First-principles data

SiSeS (C2/m, monoclinic)
functional: r2SCAN+rVV10
per-atom electron population of the occupied Si(3p) states: 2.2
per-atom electron population of the occupied Se(4p) states: 4.4
VBM-referenced center of mass of the occupied Se 4p partial DOS: -2.33 eV
per-atom electron population of the occupied S(3p) states: 4.5
VBM-referenced center of mass of the occupied S 3p partial DOS: -2.86 eV

ordered Sn₀.₁₂₅Ge₀.₈₇₅ (P4̄3m, cubic)
functional: r²SCAN
per-atom electron population of the occupied Sn(5s) states: 1.3
tin 5s band centre (filled states only, Fermi level at zero): -8.05 eV
per-atom electron population of the occupied Sn(5p) states: 2.5
tin 5p band centre (filled states only, Fermi level at zero): -3.52 eV
per-atom electron population of the occupied Ge(4s) states: 1.3
germanium 4s band centre (filled states only, Fermi level at zero): -9.30 eV

Tl₂GaPuBr₆ (P2₁/c, monoclinic)
functional: r2SCAN+U
per-atom electron population of the occupied Tl(6s) states: 2.0
VBM-referenced center of mass of the occupied Tl 6s partial DOS: -4.02 eV
per-atom electron population of the occupied Tl(6p) states: 0.7
per-atom electron population of the occupied Ga(4s) states: 1.9
VBM-referenced center of mass of the occupied Ga 4s partial DOS: -3.13 eV
per-atom electron population of the occupied Ga(4p) states: 0.9

Zr₂IrGa₈ (P4/mmm, tetragonal)
functional: r²SCAN
per-atom electron population of the occupied Zr(4d) states: 3.3
zirconium 4d band centre (filled states only, Fermi level at zero): -2.91 eV
per-atom electron population of the occupied Ir(5d) states: 8.1
iridium 5d band centre (filled states only, Fermi level at zero): -3.72 eV
per-atom electron population of the occupied Ga(4s) states: 1.1
gallium 4s band centre (filled states only, Fermi level at zero): -7.00 eV

La₂RhIrGe₄ (Amm2, orthorhombic)
functional: r²SCAN
per-atom electron population of the occupied Ir(5d) states: 8.0
iridium 5d band centre (filled states only, Fermi level at zero): -2.95 eV
per-atom electron population of the occupied Ge(4s) states: 1.4
germanium 4s band centre (filled states only, Fermi level at zero): -8.90 eV
per-atom electron population of the occupied Ge(4p) states: 2.7
germanium 4p band centre (filled states only, Fermi level at zero): -3.14 eV

Fe₂NiPt (Pmmm, orthorhombic)
functional: r²SCAN
per-atom electron population of the occupied Fe(3d) states: 6.6
iron 3d band centre (filled states only, Fermi level at zero): -3.13 eV
per-atom electron population of the occupied Ni(3d) states: 8.8
nickel 3d band centre (filled states only, Fermi level at zero): -2.26 eV
per-atom electron population of the occupied Pt(5d) states: 9.1
platinum 5d band centre (filled states only, Fermi level at zero): -3.94 eV

LaCuAs (P63/mmc)
functional: r²SCAN
per-atom electron population of the occupied As(4s) states: 1.5
arsenic 4s band centre (filled states only, Fermi level at zero): -11.50 eV
per-atom electron population of the occupied As(4p) states: 3.9
arsenic 4p band centre (filled states only, Fermi level at zero): -3.45 eV

Hf3NiIr2Zn2Al (Amm2)
functional: r²SCAN
per-atom electron population of the occupied Hf(5d) states: 3.2
hafnium 5d band centre (filled states only, Fermi level at zero): -2.82 eV
per-atom electron population of the occupied Ni(3d) states: 8.9
nickel 3d band centre (filled states only, Fermi level at zero): -1.93 eV
per-atom electron population of the occupied Ir(5d) states: 8.0
iridium 5d band centre (filled states only, Fermi level at zero): -3.36 eV

WRhPt (I4mm, tetragonal)
functional: r²SCAN
per-atom electron population of the occupied W(5d) states: 4.9
tungsten 5d band centre (filled states only, Fermi level at zero): -3.37 eV
per-atom electron population of the occupied Rh(4d) states: 8.2
rhodium 4d band centre (filled states only, Fermi level at zero): -2.97 eV
per-atom electron population of the occupied Pt(5d) states: 8.8
platinum 5d band centre (filled states only, Fermi level at zero): -4.09 eV

Ag2BiMnS4 (Pmn21)
functional: r²SCAN
per-atom electron population of the occupied Ag(4d) states: 9.8
silver 4d band centre (filled states only, Fermi level at zero): -3.39 eV
per-atom electron population of the occupied Bi(6s) states: 1.9
bismuth 6s band centre (filled states only, Fermi level at zero): -10.88 eV
per-atom electron population of the occupied Bi(6p) states: 2.2
per-atom electron population of the occupied Mn(3d) states: 5.3

K2BaPu2O7 (I4/mmm)
functional: r2SCAN+U
per-atom electron population of the occupied K(3p) states: 6.0
VBM-referenced center of mass of the occupied K 3p partial DOS: -12.65 eV
per-atom electron population of the occupied Ba(5p) states: 5.9
VBM-referenced center of mass of the occupied Ba 5p partial DOS: -11.43 eV
per-atom electron population of the occupied Pu(6d) states: 1.6
VBM-referenced center of mass of the occupied Pu 6d partial DOS: -3.31 eV

Cr₅Rh₆Sn (Immm, orthorhombic)
functional: r²SCAN
per-atom electron population of the occupied Sn(5p) states: 2.8
tin 5p band centre (filled states only, Fermi level at zero): -4.06 eV

MgFeGa (P4/nmm, tetragonal)
functional: r²SCAN
per-atom electron population of the occupied Fe(3d) states: 6.8
iron 3d band centre (filled states only, Fermi level at zero): -2.53 eV
per-atom electron population of the occupied Ga(4s) states: 1.5
gallium 4s band centre (filled states only, Fermi level at zero): -6.71 eV
per-atom electron population of the occupied Ga(4p) states: 3.1
gallium 4p band centre (filled states only, Fermi level at zero): -2.72 eV

Tl₄Ag₆S₅ (P31m, trigonal)
functional: r2SCAN+rVV10
per-atom electron population of the occupied Tl(6s) states: 1.9
VBM-referenced center of mass of the occupied Tl 6s partial DOS: -4.73 eV
per-atom electron population of the occupied Tl(6p) states: 1.1
per-atom electron population of the occupied Ag(4d) states: 9.7
VBM-referenced center of mass of the occupied Ag 4d partial DOS: -4.04 eV
per-atom electron population of the occupied S(3p) states: 4.7

Sr₆YAl(BO₃)₆ (R3̄, rhombohedral)
functional: r²SCAN
per-atom electron population of the occupied O(2p) states: 5.1
VBM-referenced center of mass of the occupied O 2p partial DOS: -2.32 eV

Ca2SnO4 (Imma)
functional: r²SCAN
per-atom electron population of the occupied Sn(5s) states: 0.7
VBM-referenced center of mass of the occupied Sn 5s partial DOS: -5.74 eV
per-atom electron population of the occupied Sn(5p) states: 0.9
VBM-referenced center of mass of the occupied Sn 5p partial DOS: -3.24 eV
per-atom electron population of the occupied O(2p) states: 5.2
VBM-referenced center of mass of the occupied O 2p partial DOS: -1.57 eV

Pd₂Ag₂Zn (I4/mmm, tetragonal)
functional: r²SCAN
per-atom electron population of the occupied Pd(4d) states: 9.6
palladium 4d band centre (filled states only, Fermi level at zero): -2.65 eV
per-atom electron population of the occupied Ag(4d) states: 9.9
silver 4d band centre (filled states only, Fermi level at zero): -4.55 eV
per-atom electron population of the occupied Zn(3d) states: 10
zinc 3d band centre (filled states only, Fermi level at zero): -7.20 eV

SnSi₂S₆ (C2/c, monoclinic)
functional: r²SCAN
per-atom electron population of the occupied Sn(5s) states: 1.2
VBM-referenced center of mass of the occupied Sn 5s partial DOS: -8.20 eV
per-atom electron population of the occupied Sn(5p) states: 1.9
per-atom electron population of the occupied Si(3p) states: 2.2
per-atom electron population of the occupied S(3p) states: 4.6
VBM-referenced center of mass of the occupied S 3p partial DOS: -2.37 eV

wadeite-type K₂SnSi₃O₉
functional: r²SCAN
per-atom electron population of the occupied Si(3p) states: 0.9
VBM-referenced center of mass of the occupied Si 3p partial DOS: -4.26 eV
per-atom electron population of the occupied O(2p) states: 5.2
VBM-referenced center of mass of the occupied O 2p partial DOS: -2.48 eV

Sr2Pt4Zn3Ge (P-4m2)
functional: r²SCAN
per-atom electron population of the occupied Pt(5d) states: 9.3
platinum 5d band centre (filled states only, Fermi level at zero): -3.26 eV
per-atom electron population of the occupied Zn(3d) states: 10
zinc 3d band centre (filled states only, Fermi level at zero): -7.26 eV
per-atom electron population of the occupied Ge(4s) states: 1.6
germanium 4s band centre (filled states only, Fermi level at zero): -8.89 eV

CrTa₄Te₄ (Pbam, orthorhombic)
functional: r2SCAN+rVV10
per-atom electron population of the occupied Te(5p) states: 4.3
tellurium 5p band centre (filled states only, Fermi level at zero): -3.26 eV

Zr₅AuBi₃ (P6₃/mcm, hexagonal)
functional: r²SCAN
per-atom electron population of the occupied Zr(4d) states: 3.2
zirconium 4d band centre (filled states only, Fermi level at zero): -1.98 eV
per-atom electron population of the occupied Au(5d) states: 9.5
gold 5d band centre (filled states only, Fermi level at zero): -5.31 eV
per-atom electron population of the occupied Bi(6s) states: 1.6
bismuth 6s band centre (filled states only, Fermi level at zero): -11.83 eV

Mo(PO₄)F (C2/m, monoclinic)
functional: r2SCAN+U
per-atom electron population of the occupied Mo(4d) states: 3.6
VBM-referenced center of mass of the occupied Mo 4d partial DOS: -3.93 eV
per-atom electron population of the occupied P(3p) states: 1.0
VBM-referenced center of mass of the occupied P 3p partial DOS: -6.39 eV
per-atom electron population of the occupied O(2p) states: 5.0
VBM-referenced center of mass of the occupied O 2p partial DOS: -4.12 eV

Mn₂CrTaO₆ (R3, rhombohedral)
functional: r2SCAN+U
per-atom electron population of the occupied Mn(3d) states: 5.2
VBM-referenced center of mass of the occupied Mn 3d partial DOS: -2.29 eV
per-atom electron population of the occupied Cr(3d) states: 4.1
VBM-referenced center of mass of the occupied Cr 3d partial DOS: -2.42 eV
per-atom electron population of the occupied Ta(5d) states: 2.4
VBM-referenced center of mass of the occupied Ta 5d partial DOS: -5.02 eV